Computed values

DFT-HSE06 gives the (100) LiSrSb surface (#62) (outermost layer half a layer of Sr, subsurface Li, Sb, Sb, Li, 2 Sr and Li, from the bulk band edges) (remark: The ionisation energy lies outside the usual range, so it may be wrong) a VBM depth below vacuum of 1.78 eV. DFT-HSE06 predicts that the (010) RhSiTe surface (#14) (outermost layer Si, subsurface Te, from the bulk band edges) has a VBM depth below vacuum of 5.57 eV. DFT-PBEsol gives the (11-20) surface of SnGe3S2Se2 (R3m) (3.9 Å film) a VBM depth below vacuum of 4.89 eV. DFT-HSE06 gives the (100) surface of SrLaO<sub>2</sub>(O<sub>2</sub>) (#8) (outermost layer O, subsurface La, from the bulk band edges) a VBM depth below vacuum of 4.21 eV.